Calculations on La8Ir3AsTe4 (space group R-3m) with r2SCAN+rVV10 yield an As-site V$_{zz}$ of 2.00 ×10²¹ V/m², a η$_Q$(As) of 0.00, a modulus of the arsenic nuclear quadrupole coupling e²Qq/h of 15.0 MHz and a highest As NQR frequency of 7.52 MHz.
With r2SCAN + SOC, we obtain for CB electrons in BiCdS$_2$Br (space group No. 12) a (PF/τ)_max (300 K) of 9.2 ×10¹⁰ W/(m K² s), a (PF/τ)_max (600 K) of 16 ×10¹⁰ W/(m K² s) and a (PF/τ)_max (900 K) of 19 ×10¹⁰ W/(m K² s).
With r2SCAN+rVV10, we obtain for Ga$_2$GeTe (space group No. 122) a Ga-site V$_{zz}$ of -13.6 ×10²¹ V/m², a η$_Q$(Ga) of 0.48, a modulus of the gallium nuclear quadrupole coupling e²Qq/h of 56.3 MHz, a highest Ga NQR frequency of 29.2 MHz, a Ge-site V$_{zz}$ of -0.58 ×10²¹ V/m² and a η$_Q$(Ge) of 0.00.
Calculations on Sr$_5$Cd$_2$Sb$_5$F (space group No. 63) with r2SCAN+rVV10 yield a Sr 4d projected DOS at the Fermi level (states/eV per Sr atom) of 0.046, a Cd 4d projected DOS at the Fermi level (states/eV per Cd atom) of 0.003, a Sb 5s projected DOS at the Fermi level (states/eV per Sb atom) of 0.006, a Sb 5p projected DOS at the Fermi level (states/eV per Sb atom) of 0.11 and a F 2p projected DOS at the Fermi level (states/eV per F atom) of 0.00.
Calculations on the (102) surface of F (space group Cmce) with r2SCAN+rVV10 yield a surface energy σ of 0.13 J m-2.
Calculations on ordered MgTe$_{0.8}$S$_{0.2}$ (space group No. 156) with r2SCAN (remark: signs depend on the cell's orientation) yield a nonlinear optical coefficient d$_{33}$ of -5.79 pm/V, a nonlinear optical coefficient d$_{31}$ of 3.74 pm/V and a nonlinear optical coefficient d$_{22}$ of -0.30 pm/V.
With r2SCAN, we obtain for Ho$_3$Ru$_2$Ge$_3$ (space group No. 63) a DOS at E$_F$ of 0.37 per eV per atom.
With r2SCAN+rVV10, we obtain for body-centered cubic sodium (110) grown on fcc nickel (111), lattice match 2 a work of separation of 1.62 J m-2, a shortest distance across the interface of 2.75 Å and a contact potential difference (CPD) of -1.93 eV.
Calculations on Be$_2$(NH$_3$)B$_2$N$_2$F$_4$ (space group No. 146) with HSE06 with spin-orbit coupling where it matters, averaged at 300 K, over all directions yield an average effective mass of holes with the HSE06 hybrid functional of 0.96 m_0.
Calculations on Zr$_4$VSi$_3$ (space group No. 140) with r2SCAN yield a largest local moment of 1.42 μ_B, a net magnetization of 0.00 T, an absolute DOS spin polarization at E$_F$ of 0.00 % and a lowest energy among non-FM spin configurations, referenced to FM of -47.9 meV per magnetic atom.
Calculations on Sc$_3$As$_2$Te (space group No. 194) with r2SCAN yield a Sc 3d projected DOS at the Fermi level (states/eV per Sc atom) of 0.53, an As 4s projected DOS at the Fermi level (states/eV per As atom) of 0.001, an As 4p projected DOS at the Fermi level (states/eV per As atom) of 0.031, a Te 5s projected DOS at the Fermi level (states/eV per Te atom) of 0.003 and a Te 5p projected DOS at the Fermi level (states/eV per Te atom) of 0.033.
Calculations on a (1 0 0)-oriented RhCoP surface (space group No. 129) (slab thickness = 3.5 Å) with r2SCAN yield a D(E) averaged from about 0.2 eV below to about 0.2 eV above E$_F$ of 0.512 states/eV per atom, a spin polarization around the Fermi energy of -22.08 % and a maximum local spin moment of 1.143 μ_B.
Calculations on MnSeAt (space group No. 59) with r2SCAN+rVV10 yield a calculated energy band gap of 0.00 eV.
With vdW-DF3-opt1, we obtain for ordered BBr$_{1.5}$I$_{1.5}$ (space group No. 6) (under an applied pressure of 6 GPa) a volume per atom of 25.0 A^3/atom.
Calculations on La$_2$YP$_2$ (space group No. 127) with r2SCAN+rVV10 yield an on-site magnetic moment m_La of 0.05 μ_B and an on-site magnetic moment m_Y of 0.08 μ_B.
With PBEsol, we obtain for Sc$_3$SbBi$_2$ (space group No. 164) (in the unit cell of Y$_3$SbBi$_2$) a D(E) averaged from about 0.2 eV below to about 0.2 eV above E$_F$ of 0.213 states/eV per atom.
With r2SCAN, we obtain for LaCu2GaAl (space group P4/nmm) a La 5d projected DOS at the Fermi level (states/eV per La atom) of 1.23, a La 4f projected DOS at the Fermi level (states/eV per La atom) of 0.087, a Cu 3d projected DOS at the Fermi level (states/eV per Cu atom) of 0.15, a Ga 4s projected DOS at the Fermi level (states/eV per Ga atom) of 0.040, a Ga 4p projected DOS at the Fermi level (states/eV per Ga atom) of 0.51 and an Al 3p projected DOS at the Fermi level (states/eV per Al atom) of 0.78.
With r2SCAN+rVV10, we obtain for C$_{17}$H$_{14}$BrFO$_2$S (space group No. 2) a calculated energy band gap of 3.50 eV.
With r2SCAN, we obtain for La$_3$RhIr$_2$Sn$_3$ (space group No. 189) a volume per atom of 23.0 A^3/atom.
Calculations on Y3PdAu2 (space group P4/mmm) with r2SCAN yield an avg. Bader charge (Y) of 1.71 e, an avg. Bader charge (Pd) of -1.68 e and an avg. Bader charge (Au) of -1.72 e.
With r2SCAN, we obtain for Ta$_7$Ir (space group No. 200) an unscreened Drude plasma energy of 3.85 eV, an energy of the lowest plasmon mode of 22.84 eV, a total solar absorptance of an opaque surface of 37 %, a daylight transmittance of a 10 nm film of 14 % and a mean imaginary part of the interband dielectric function from 800 to 2500 nm of 52.
Calculations on ScAu$_3$ (space group No. 59) with PBEsol + SOC yield a room-temperature resistivity of 18.0 μΩ-cm.
Calculations on Li$_2$CaSi (space group No. 216) with GW (G0W0 from HSE06) yield a calculated smallest valence-to-conduction band gap at the same k-point of 1.665 eV.
With PBEsol, we obtain for NaCuS (space group No. 216) (remark: doubtful: the cell is unstable against strain in DFT) a second-order elastic constant C$_{11}$ of 99.50 GPa, a second-order elastic constant C$_{12}$ of 36.96 GPa and a second-order elastic constant C$_{44}$ of -98.61 GPa.
Calculations on K$_4$Pr$_3$NpS$_8$ (space group No. 166) with r2SCAN+rVV10 yield a first-neighbor distance r(Np–S) of 2.84 Å, a first-neighbor distance r(Pr–S) of 2.88 Å and a first-neighbor distance r(K–S) of 3.20 Å.
Calculations on Li$_4$Ag$_4$Al (space group No. 139) with r2SCAN yield an Ag 4d projected DOS at the Fermi level (states/eV per Ag atom) of 0.041 and an Al 3p projected DOS at the Fermi level (states/eV per Al atom) of 0.67.
Calculations on EuYAl$_6$(BO$_3$)$_8$ (space group No. 5) with r2SCAN yield an effective hole mass parallel to b of 18 m_0 and a hole effective mass at 2° from the normal to the bc plane of 26 m_0.
Calculations on rutile-type iridium oxide (110) grown on vacancy-ordered double perovskite cesium zirconium chloride (100) with r2SCAN+rVV10 yield a shortest distance across the interface of 2.39 Å and an interface dipole Δ of 2.97 eV.
Calculations on Ca2CuZn2As3 (space group P63/mmc) with r2SCAN + SOC yield a spin-splitting energy ΔE (VB) of 0.00 meV, an α (VB spin splitting) of 0.00 eV Å, a SOC-induced conduction-band spin splitting of 0.00 meV and a CB spin-splitting coefficient α of 0.00 eV Å.
Calculations on Ti$_{10}$Sn$_6$B (space group No. 162) with r2SCAN yield a magnetization M of 0.00 μB/atom.
With r2SCAN, we obtain for Ba$_5$Ga$_5$Sn (space group No. 187) (-2.4% (0001) biaxial strain) a calculated energy band gap of 0.00 eV.
Calculations on rhombohedral tricalcium silicate (space group No. 160) with r2SCAN yield an average electronic contribution to the dielectric constant of 3.03.